First-principles data

Compound; Symmetry; Method; Result
La4Cu3Al; Pmm2; DFT-r2SCAN; "Al 3p orbital occupancy per atom 2.1; barycentre of the filled part of the Al 3p band referenced to the Fermi energy -1.60 eV"
CmTeF; P4/nmm; DFT-r2SCAN; average electron effective mass 0.54 m_0